Computed values

formula	space group	case	functional	remark	result
cubic Ge(100) with a tetragonal TaO$_2$(110) overlayer	-	-	r²SCAN+rVV10	this method failed a lab check: work of separation	ideal work of separation 1.24 J/m^2
Mg$_2$CrTiN$_4$	P2/m, No. 10	-	r2SCAN meta-GGA	-	Cr 3d orbital occupancy per atom 4.3; barycentre of the filled part of the Cr 3d band referenced to the Fermi energy -2.70 eV; Ti 3d orbital occupancy per atom 2.2; barycentre of the filled part of the Ti 3d band referenced to the Fermi energy -3.62 eV; N 2p orbital occupancy per atom 4.5; barycentre of the filled part of the N 2p band referenced to the Fermi energy -3.22 eV
Cu$_6$Zn$_2$N	Fm-3m, No. 225	-	r2SCAN meta-GGA	-	room-temperature resistivity 58.3 uOhm cm
AuAgPd$_2$In$_2$	P3m1, No. 156	+3% biaxial strain in (0001), no Poisson relaxation	DFT (PBEsol)	doubtful	strain-induced change in total energy 29.19 meV atom⁻¹
Mg$_3$HfTi$_2$N$_6$	C2/m, No. 12	electron carriers	r²SCAN + spin-orbit coupling	The undoped crystal's own electrons and holes change the coefficient by 10 μV/K or more up to 10¹⁸ per cm³ at 900 K, and the second set's often at heavier doping and lower temperature too. Those values hang on the gap, and on giving electrons and holes the same relaxation time. r2SCAN usually makes a gap too narrow. HSE06 gives these bands a gap of 1.49 eV	maximum PF/τ at room temperature 12 ×10¹⁰ W/(m K² s); maximum PF/τ at 600 K 33 ×10¹⁰ W/(m K² s); maximum PF/τ at 900 K 55 ×10¹⁰ W/(m K² s)
RbAlPH	P63mc	+3% biaxial strain in the (0001) plane	HSE06 hybrid DFT	-	minimum optical phonon frequency ω$_{min}$ at the Γ point (imaginary modes negative) 60.37 cm-1
YCo$_4$Al	F-43m, No. 216	-	r2SCAN meta-GGA	-	mean atoms-in-molecules (AIM) basin volume for Y 13.4 Å3; mean atoms-in-molecules (AIM) basin volume for Co 14.3 Å3; mean atoms-in-molecules (AIM) basin volume for Al 12.8 Å3
BaMn2Sb2	I4/mmm	+3% uniaxial strain along [100]	MACE-MPA-0 (machine-learned potential)	not the ground state; without LO-TO splitting	highest phonon wavenumber at q = 0 (without LO–TO splitting) 168 cm-1
Cu$_3$TiTa$_3$O$_{11}$	P6$_3$22, No. 182	-	r²SCAN+U	-	net magnetization 0.00 μ_B/atom
MgCuP	Pnma, No. 62	-	r2SCAN meta-GGA	-	E(VB) − E(VB−1) 0.07 eV
ZnPtTeO6	P-31c	-	r2SCAN meta-GGA	-	electron effective mass 0.41 m_e
RbSb$_2$S$_4$	P-1, No. 2	-	r²SCAN+rVV10 shifted to the HSE06 gap	-	calculated offset of the absorption onset above the band gap 0.56 eV; optical absorption edge at 10 μm⁻¹ (direct transitions only) 2.72 eV; absorption coefficient at 589 nm from direct transitions 0.00 per μm; photovoltaic efficiency limit of a 0.5 μm film from direct optical transitions 10.6 %
LiThAsO	P4/nmm, No. 129	-	r2SCAN meta-GGA	-	EFG V$_{zz}$ (O) 0.45 ×10²¹ V/m²; O-site field-gradient asymmetry parameter 0.00; O NQCC (absolute value) 0.281 MHz; highest-frequency O NQR line 0.084 MHz
Sr$_{16}$Cu$_7$CoO$_{28}$	P1, No. 1	-	r²SCAN+U	-	volumetric mass density 5.41 g/cc; energy above the convex hull of competing phases 7 meV atom⁻¹
Zr4MoC5	R-3m	-	r2SCAN meta-GGA	-	Zr 4d orbital occupancy per atom 2.8; Mo 4d orbital occupancy per atom 4.8; C 2p orbital occupancy per atom 3.3; barycentre of the filled part of the C 2p band referenced to the Fermi energy -3.19 eV
CoGa$_2$TiO$_6$	R3, No. 146	600 K	r²SCAN+U	-	phonon frequency below which 50% of the heat is carried for a grain size of 100 nm 90 cm-1; phonon frequency below which 90% of the heat is carried for a grain size of 100 nm 228 cm-1